DFT results

With r2SCAN+rVV10, we obtain for Te6ThTl9 in No. 87 an energy above the convex hull of 20 meV/atom, a cohesive energy of 3.18 eV/atom, a N(E_F) of 0.41 per eV per atom, a band-structure Sommerfeld coefficient γ_band of 15.7 mJ/(mol K²), a density of 8.96 g/cm^3 and a DFT+SOC formation energy of -0.470 eV/atom.
Calculations on S3ScTi in No. 12 with r2SCAN yield an energy above the convex hull of 70 meV/atom, a cohesive energy of 5.36 eV/atom, a N(E_F) of 0.27 per eV per atom, a band-structure Sommerfeld coefficient γ_band of 3.20 mJ/(mol K²) and a density of 3.21 g/cm^3.
Calculations on ZrIr6Si4 in P-6m2 with r2SCAN yield an energy above the convex hull of 17 meV/atom, a cohesive energy of 6.93 eV/atom, a N(E_F) of 0.45 per eV per atom, a band-structure Sommerfeld coefficient γ_band of 11.8 mJ/(mol K²), a density of 14.22 g/cm^3 and a DFT+SOC formation energy of -0.803 eV/atom.
With r2SCAN, we obtain for TaCu2Au3 in P4/mmm an energy above the convex hull of 39 meV/atom, a cohesive energy of 4.38 eV/atom, a N(E_F) of 0.49 per eV per atom, a band-structure Sommerfeld coefficient γ_band of 6.96 mJ/(mol K²), a density of 16.11 g/cm^3 and a DFT+SOC formation energy of -0.066 eV/atom.